Compound, Space group, System, Functional, Remark, Result, lab value
C15 ytterbium dialuminide, -, -, r²SCANh, -, formation energy from the elements -0.5 eV atom⁻¹, -
SnAg2Pd3, "Cmmm, no. 65", -, r²SCAN, -, B0 136 GPa, -
film of orthorhombic BaTiO3(010) on cubic CdS(110), -, -, r²SCAN+rVV10, -, work of separation 1.18 J m⁻²; closest atomic contact across the interface 2.44 angstrom; interface dipole -0.869 eV, -
Pb2K2O3 (110), "I2_13, no. 199", -, r²SCAN+rVV10, -, γ_surf 0.6 J m⁻², -
Ga3Mn2, "P4/m, no. 83", -, r²SCAN, -, logarithmic volume derivative of the magnetic moment 0.82; inverse volume compressibility 90.3 GPa, -
CrCs2Cl2F4, "I4/mmm, no. 139", -, r²SCAN+U+rVV10, -, hole effective density of states (Nv) at 300 K 3.4e+20 per cm³; splitting between the top valence band and the next same-spin band 0.00 eV; energy separation between the spin-up and spin-down valence-band maxima 0.21 eV, -
BaCm(CO3)2F, "R-3m, no. 166", -, r²SCAN shifted to the HSE06 gap, -, "E_onset (direct absorption, α = 1/μm) 6.40 eV; theoretical offset of the absorption onset above the band gap 0.22 eV; E_onset (direct absorption, α = 10/μm) 7.85 eV; α_dir(589 nm) 0.00 per μm; photovoltaic efficiency limit of a 0.5 μm film from direct optical transitions 0.0 %", -
Na7Ca2Pd, Cmcm, -, r²SCAN, -, formation energy from the elements -0.1 eV atom⁻¹, -
SnSrF6, "R-3m, no. 166", -, RPA@r²SCAN, -, formation energy from the elements -3.2 eV atom⁻¹, -
Au2Rb6OCl2, "C2/m, no. 12", -, r²SCAN+rVV10, -, magnitude of the Cl quadrupole coupling constant 1.03 MHz; highest zero-field quadrupole resonance frequency of the Cl nuclei 0.518 MHz, -
C54 TiSi2, Fddd, dilute As solute, r²SCAN, it replaces Si; with a chemical potential of 0.0 eV for the replaced atom, solution energy relative to the elemental solute -0.08 eV, -
In2S3, Cm, -, r²SCAN+rVV10, -, calculated density 4.76 g/cm^3, "In2S3 (β, I41/amd): density = 4.63 g/cm³ (300 K)"
KTlPu2Br8, P2/m, -, r²SCAN+rVV10, -, shortest Pu–Br bond length 2.81 angstrom; shortest K–Br bond length 3.19 angstrom; shortest Tl–Br bond length 3.22 angstrom, -
InScSr, "P6_3/mmc, no. 194", -, r²SCAN, -, lightness in the CIE L*a*b* color space 76; a* 7; b* 7; chroma in the CIE L*a*b* colour space 10, -
CsPN2, Fd-3m, -, GGA-PBEsol, -, conduction-band effective mass 0.42 m_0, -
TaCuO3, "C2/m, no. 12", n-type carriers, r²SCAN + spin-orbit coupling, -, 600 K Seebeck coefficient when doped to 1e+18 carriers per cubic centimeter -768 uV/K; 600 K Seebeck coefficient when doped to 1e+19 carriers per cubic centimeter -570 uV/K; 600 K Seebeck coefficient when doped to 1e+20 carriers per cubic centimeter -371 uV/K; 600 K Seebeck coefficient when doped to 1e+21 carriers per cubic centimeter -166 uV/K, -
Cs2SrCd2O4, C2/m, -, r²SCAN, -, mh* at 2° from [10−1] 2.2 m_0; hole effective mass along the b axis 2.5 m_0; mh* (22° from c*) 7.2 m_0, -
15R-ZnS, R3m, -, r²SCAN, -, conduction-band effective mass 0.21 m_0, ZnS (phase not stated): electron mass = 0.28 m_e (at Γ)
La2AgSn, P4/mmm, -, r²SCAN, -, average partial charge on lanthanum by Bader partitioning 1.30 e; average partial charge on silver by Bader partitioning -1.07 e; average partial charge on tin by Bader partitioning -1.52 e, -
NiTa3W2, "P4/mmm, no. 123", -, PBEsol+DMFT, -, largest paramagnetic-state d-shell local moment at long times 0.092 μB; largest instantaneous d-shell magnetic moment 1.080 μB; quasiparticle mass enhancement factor m*/mb 1.075, -
Ba2Ca2P2Se, I4/mmm, -, r²SCAN+rVV10, -, average partial charge on barium by Bader partitioning 1.33 e; average partial charge on calcium by Bader partitioning 1.43 e; average partial charge on phosphorus by Bader partitioning -2.02 e; average partial charge on selenium by Bader partitioning -1.48 e, -
VTiInBr6, "C2, no. 5", -, r²SCAN+U+rVV10 shifted to the HSE06 gap, -, "refractive index n (λ → ∞) 2.10; optical permittivity ε_opt 4.42; index of refraction at 589 nm 2.47; long-wavelength birefringence 0.037; double refraction for 589 nm light 0.081; E_onset (direct absorption, α = 1/μm) 2.00 eV", -
FeGe2, C2/m, -, r²SCAN, -, logarithmic volume derivative of the magnetic moment 2.31; inverse volume compressibility 101 GPa, -
black zinc diphosphide, -, -, r²SCAN + spin-orbit coupling, "The undoped crystal's own electrons and holes change the coefficient by 10 μV/K or more up to 10¹⁸ per cm³ at 900 K, and the second set's often at heavier doping and lower temperature too. Those values hang on the gap, and on giving electrons and holes the same relaxation time. r2SCAN usually makes a gap too narrow. HSE06 gives these bands a gap of 1.45 eV", intrinsic conductivity per unit relaxation time (σ/τ) at T = 600 K 0.00068 ×10¹⁸ per Ω m s; intrinsic conductivity per unit relaxation time (σ/τ) at T = 900 K 0.030 ×10¹⁸ per Ω m s, -